Within r²SCAN+rVV10, monolayer ZrS<sub>3</sub> supported on TaN(110) (remark: the sheet didn't stay whole) is found to have a W<sub>ad</sub> (unrelaxed) of 7.007 J m-2, an out-of-plane spacing between the 2D layer and the electrode of 2.448 Å, a contact work function of 4.342 eV and a vacuum level shift on adding the 2D layer of 0.196 eV.
monolayer WSe<sub>2</sub> supported on IrTe<sub>2</sub> was studied in r²SCAN+rVV10, where its W<sub>ad</sub> (unrelaxed) equals 0.330 J m-2, its out-of-plane spacing between the 2D layer and the electrode equals 3.43 Å, its contact work function equals 5.09 eV and its vacuum level shift on adding the 2D layer equals -0.381 eV.